Calculated properties

[r²SCAN+U] Co2Mg5O8 [No. 71], non-spin-polarized: calculated smallest direct gap = 1.67 eV